DFT results

SOGGA gives S1 Se5 Sn5 in Cm a cell volume (Z = 2) of 568.9 Å³. r²SCAN+rVV10 gives Au6 Ba3 Sb8 Th3 in R3 a conventional cell volume (hexagonal axes) of 1635 Å³, a number of atoms in the cell of 60 and a volume per atom of 27.25 Å³. vdW-DF2 gives α-VIr in Cmmm a cell volume V (Z = 4) of 118.4 Å³ and a volume per atom of 14.80 Å³. SevenNet-l3i5 (machine-learned potential) predicts that Bi2 Li1 Na1 O6 in R3 has a cell volume (hexagonal axes) of 422.6 Å³ and a number of formula units Z of 3. EAM (force field) predicts that Co1 Cu2 Ni3 in Pmn21 has a unit cell volume of 136.0 Å³ and a number of formula units Z of 2. DFT-PBEsol gives Ba1 Te2 Y1 in R-3m a unit cell volume (hexagonal axes) of 403.7 Å³ and a number of formula units Z of 3. DFT-r2SCAN predicts that Ca12 O25 Te4 in P1 has a volume of the unit cell (41 atoms) of 572.4 Å³. DFT-r2SCAN predicts that Mo1 Te4 Ti2 in P21/m has a conventional cell volume of 347.3 Å³, a number of atoms in the cell of 14 and a volume per atom of 24.81 Å³. r²SCAN+rVV10 predicts that Cs5 F2 S4 Sb1 in Amm2 has a conventional cell volume (Z = 2) of 871.7 Å³. PET-OMat-S (machine-learned potential) predicts that NiS in Cmc21 has a volume of the unit cell (Z = 4) of 126.6 Å³. DFT-PBEsol gives LaBi4AgS8 in R3m a unit cell volume (hexagonal axes) of 1184 Å³ and a number of formula units Z of 3. DFT-HSE06 gives BaSr3H4P4 in Imm2 a cell volume (24 atoms) of 558.4 Å³. EAM (force field) gives δ-Ni2Al3 in P-3m1 a volume of the unit cell (Z = 1) of 78.66 Å³. DFT-r2SCAN gives Ra2CdNpO6 in Fm-3m a cell volume of 657.2 Å³ and a number of atoms in the cell of 40. DFT-PBEsol gives Cu2 Rh1 Ti1 in I4/mmm a volume of the conventional unit cell of 102.2 Å³ and a number of atoms in the cell of 8. r²SCAN+D3(BJ) predicts that scandium tantalate in C2/c has a unit cell volume of 261.3 Å³ and a number of formula units Z of 4.